Q: What does r2SCAN give for Hf2TiNiPd3As4 in Pm, monoclinic?
A: The formation energy relative to the convex hull is 19 meV per atom, the cohesive energy is 4.97 eV atom⁻¹, the density of states at the Fermi energy is 0.11 per eV per atom, the band value of the electronic specific heat coefficient is 3.0 mJ/(mol K²), the ρ is 9.66 g/cm³ and the E_form (SOC) is -0.798 eV atom⁻¹.

Task: estimate the r2SCAN result for TaGaAl2 in I4/mmm, tetragonal.
Answer: formation energy relative to the convex hull 0.0 meV per atom, cohesive energy 4.84 eV atom⁻¹, density of states at the Fermi energy 0.13 per eV per atom, band value of the electronic specific heat coefficient 1.20 mJ/(mol K²), ρ 8.09 g/cm³ and E_form (SOC) -0.345 eV atom⁻¹

Q: What does r2SCAN give for Sc2CoNi3 in P63/mmc, hexagonal?
A: The formation energy relative to the convex hull is 45 meV per atom, the cohesive energy is 4.85 eV atom⁻¹, the density of states at the Fermi energy is 0.60 per eV per atom, the band value of the electronic specific heat coefficient is 8.46 mJ/(mol K²) and the ρ is 6.61 g/cm³.

Q: What does r2SCAN give for Ag5AsS5 in C2/m?
A: The formation energy relative to the convex hull is 96 meV per atom, the cohesive energy is 2.96 eV atom⁻¹, the density of states at the Fermi energy is 0.38 per eV per atom, the band value of the electronic specific heat coefficient is 9.8 mJ/(mol K²) and the ρ is 6.07 g/cm³.

Q: What does r2SCAN give for L12 LaSn3?
A: The formation energy relative to the convex hull is 3 meV per atom, the cohesive energy is 3.99 eV atom⁻¹, the density of states at the Fermi energy is 0.71 per eV per atom, the band value of the electronic specific heat coefficient is 6.64 mJ/(mol K²), the ρ is 7.43 g/cm³ and the E_form (SOC) is -0.559 eV atom⁻¹.
In the lab, it shows a Sommerfeld coefficient of 11.6 mJ/(mol K²) and a formation enthalpy of -253.6 kJ/mol.

Q: What does r2SCAN give for V2FeB2 in Immm?
A: The formation energy relative to the convex hull is 126 meV per atom, the cohesive energy is 5.89 eV atom⁻¹, the density of states at the Fermi energy is 0.43 per eV per atom, the band value of the electronic specific heat coefficient is 5.10 mJ/(mol K²) and the ρ is 6.33 g/cm³.

Q: What does r2SCAN give for WMo2 in Cmcm, orthorhombic?
A: The formation energy relative to the convex hull is 9 meV per atom, the cohesive energy is 6.41 eV atom⁻¹, the density of states at the Fermi energy is 0.53 per eV per atom, the band value of the electronic specific heat coefficient is 3.72 mJ/(mol K²), the ρ is 13.22 g/cm³ and the E_form (SOC) is 0.012 eV atom⁻¹.

Task: estimate the r2SCAN+rVV10 result for Ba4RhI2Cl in P2/m.
Answer: formation energy relative to the convex hull 32 meV per atom, cohesive energy 3.82 eV atom⁻¹, density of states at the Fermi energy 0.62 per eV per atom, band value of the electronic specific heat coefficient 11.76 mJ/(mol K²), ρ 5.11 g/cm³ and E_form (SOC) -1.441 eV atom⁻¹

Task: estimate the r2SCAN result for Ba3Pt2In in P21/c, monoclinic.
Answer: formation energy relative to the convex hull 38 meV per atom, cohesive energy 4.06 eV atom⁻¹, density of states at the Fermi energy 0.57 per eV per atom, band value of the electronic specific heat coefficient 7.98 mJ/(mol K²), ρ 7.32 g/cm³ and E_form (SOC) -0.716 eV atom⁻¹

Q: What does r2SCAN give for Ni14AlP in P4/mmm, tetragonal?
A: The formation energy relative to the convex hull is 93 meV per atom, the cohesive energy is 4.65 eV atom⁻¹, the density of states at the Fermi energy is 1.17 per eV per atom, the band value of the electronic specific heat coefficient is 44.0 mJ/(mol K²) and the ρ is 8.62 g/cm³.

Task: estimate the r2SCAN result for SrCaAgGe in F-43m.
Answer: formation energy relative to the convex hull 102 meV per atom, cohesive energy 3.12 eV atom⁻¹, density of states at the Fermi energy 0.54 per eV per atom, band value of the electronic specific heat coefficient 5.12 mJ/(mol K²) and ρ 4.87 g/cm³

Q: What does r2SCAN give for YZrCo2 in P4/mmm?
A: The formation energy relative to the convex hull is 0.0 meV per atom, the cohesive energy is 5.04 eV atom⁻¹, the density of states at the Fermi energy is 0.46 per eV per atom, the band value of the electronic specific heat coefficient is 4.36 mJ/(mol K²) and the ρ is 6.90 g/cm³.

Q: What does r2SCAN give for Ca3RhCu in Pmmn, orthorhombic?
A: The formation energy relative to the convex hull is 48 meV per atom, the cohesive energy is 3.34 eV atom⁻¹, the density of states at the Fermi energy is 0.43 per eV per atom, the band value of the electronic specific heat coefficient is 5.05 mJ/(mol K²) and the ρ is 3.78 g/cm³.

Q: What does r2SCAN give for VCrFeSi in F-43m?
A: The formation energy relative to the convex hull is 77 meV per atom, the cohesive energy is 4.65 eV atom⁻¹, the density of states at the Fermi energy is 0.51 per eV per atom, the band value of the electronic specific heat coefficient is 4.80 mJ/(mol K²) and the ρ is 6.83 g/cm³.

Q: What does r2SCAN+rVV10 give for GdSb2 in Cmce, orthorhombic?
A: The formation energy relative to the convex hull is 14 meV per atom, the cohesive energy is 4.18 eV atom⁻¹, the density of states at the Fermi energy is 0.25 per eV per atom, the band value of the electronic specific heat coefficient is 1.77 mJ/(mol K²), the ρ is 7.95 g/cm³ and the E_form (SOC) is -0.893 eV atom⁻¹.

Q: What does r2SCAN give for TaPdPt4 in C2/m, monoclinic?
A: The formation energy relative to the convex hull is 15 meV per atom, the cohesive energy is 6.34 eV atom⁻¹, the density of states at the Fermi energy is 0.56 per eV per atom, the band value of the electronic specific heat coefficient is 7.92 mJ/(mol K²), the ρ is 19.13 g/cm³ and the E_form (SOC) is -0.528 eV atom⁻¹.

Q: What does r2SCAN give for Y2NbNi9 in P4/mmm, tetragonal?
A: The formation energy relative to the convex hull is 120 meV per atom, the cohesive energy is 4.92 eV atom⁻¹, the density of states at the Fermi energy is 0.23 per eV per atom, the band value of the electronic specific heat coefficient is 6.4 mJ/(mol K²) and the ρ is 8.32 g/cm³.

Q: What does r2SCAN give for Pd5Zn3 in Pbam, orthorhombic?
A: The formation energy relative to the convex hull is 0.0 meV per atom, the cohesive energy is 3.63 eV atom⁻¹, the density of states at the Fermi energy is 0.26 per eV per atom, the band value of the electronic specific heat coefficient is 4.88 mJ/(mol K²) and the ρ is 10.61 g/cm³.

Q: What does r2SCAN give for Ti4Ta2C5 in C2/m, monoclinic?
A: The formation energy relative to the convex hull is 0.0 meV per atom, the cohesive energy is 7.57 eV atom⁻¹, the density of states at the Fermi energy is 0.32 per eV per atom, the band value of the electronic specific heat coefficient is 8.2 mJ/(mol K²), the ρ is 8.09 g/cm³ and the E_form (SOC) is -0.959 eV atom⁻¹.

Task: estimate the r2SCAN result for Ba4Ca5 in I4/mmm.
Answer: formation energy relative to the convex hull 36 meV per atom, cohesive energy 2.03 eV atom⁻¹, density of states at the Fermi energy 0.90 per eV per atom, band value of the electronic specific heat coefficient 19.08 mJ/(mol K²) and ρ 2.57 g/cm³

Task: estimate the r2SCAN result for LaAu5Ga3 in Cmcm.
Answer: formation energy relative to the convex hull 50 meV per atom, cohesive energy 3.73 eV atom⁻¹, density of states at the Fermi energy 0.32 per eV per atom, band value of the electronic specific heat coefficient 6.84 mJ/(mol K²), ρ 12.16 g/cm³ and E_form (SOC) -0.462 eV atom⁻¹

Task: estimate the r2SCAN result for NbNi2Rh in P4/mmm, tetragonal.
Answer: formation energy relative to the convex hull 10 meV per atom, cohesive energy 5.67 eV atom⁻¹, density of states at the Fermi energy 0.21 per eV per atom, band value of the electronic specific heat coefficient 1.96 mJ/(mol K²) and ρ 10.07 g/cm³

Task: estimate the r2SCAN result for Ba2Rh2Ge in C2/c.
Answer: formation energy relative to the convex hull 53 meV per atom, cohesive energy 4.26 eV atom⁻¹, density of states at the Fermi energy 0.68 per eV per atom, band value of the electronic specific heat coefficient 8.05 mJ/(mol K²) and ρ 7.32 g/cm³

Q: What does r2SCAN give for ScTi5Ir6 in Immm, orthorhombic?
A: The formation energy relative to the convex hull is 29 meV per atom, the cohesive energy is 6.80 eV atom⁻¹, the density of states at the Fermi energy is 0.86 per eV per atom, the band value of the electronic specific heat coefficient is 24.5 mJ/(mol K²), the ρ is 13.12 g/cm³ and the E_form (SOC) is -0.949 eV atom⁻¹.